Calculated properties

When Rb$_{12}$Sc$_3$In$_{11}$O$_{26}$ (#146) is calculated with DD-r2SCANH with spin-orbit coupling, the theoretical band gap is 3.81 eV.
We ran DFT-r2SCAN on Ba$_2$PO$_3$N (#62) (at 300 K) and found that its median free path (heat carriers) is 13 nm, its median speed (heat carriers) is 2.3 km/s and its median lifetime (heat carriers) is 5.3 ps.
We ran DFT-HSE06 on the point defect $\mathrm{Pb_{Na}}$ (site 1 of 2) in weberite Na$_2$NiGaF$_7$ (1 in 8) (remark: not the ground state) and found that its theoretical widest gap near the Fermi level is 4.783 eV, its theoretical gap between filled and empty levels is 0.069 eV, its net spin moment of the cell is 7 μB and its largest spin moment on one atom is 1.656 μB.
We ran r2SCAN+rVV10 on niobium ditelluride (#194) and found that its elastic constant (C11) is 105 GPa, its elastic constant (C12) is 27.6 GPa, its elastic constant (C13) is 11.5 GPa, its elastic constant (C33) is 26.3 GPa and its elastic constant (C44) is 14.8 GPa.